First-principles data

| Formula | Space group | Case | Method | Deformation potential constant E_1 for electrons [eV] |
|---|---|---|---|---|
| chalcopyrite MgSnP₂ | - | temperature: 900, bands: hse06, carriers: electrons, doping: 19 | strained cells' levels (r2SCAN, without spin-orbit coupling) | 4.1 |
| pyrochlore Y₂Hf₂O₇ | - | - | strained cells' levels (r2SCAN, without spin-orbit coupling) | 4.2 |
| ScInS₃ (scandium indium sulfide) | I4₁/amd | temperature: 600, bands: hse06, carriers: electrons, doping: 19 | strained cells' levels (r2SCAN, without spin-orbit coupling) | 0.4 |
| Sr₃Hg₃Sb₄ (strontium mercury antimonide) | I4̄3d | temperature: 300, bands: hse06, carriers: electrons, doping: 19 | strained cells' levels (r2SCAN, without spin-orbit coupling) | 1.2 |
| GeI₂ | P6₃/mmc | temperature: 600, bands: hse06, carriers: electrons, doping: 19 | strained cells' levels (r2SCAN, without spin-orbit coupling) | 2.7 |
| Ag₂CdSnTe₄ (silver cadmium tin telluride) | I4̄ | temperature: 600, bands: hse06, carriers: electrons, doping: 19 | strained cells' levels (r2SCAN, without spin-orbit coupling) | 4.7 |